Computed values

- TaPtS2Se2, Cl substituting for Se (next to 2 Pt and 1 Ta) in a sheet, 6.25% Cl: GGA-PBEsol geometric thickness (center to center of the outermost atoms) 3.803 Å, average of the 3 shortest interatomic distances from the doping site 2.870 Å, per-atom area change ΔA/A0 0.223 %
- NbO2I, Br atom occupying an I lattice site in a sheet, Br doping level: 25%: HSE geometric thickness (center to center of the outermost atoms) 7.338 Å, average of the 3 shortest interatomic distances from the doping site 2.767 Å, per-atom area change ΔA/A0 -0.856 %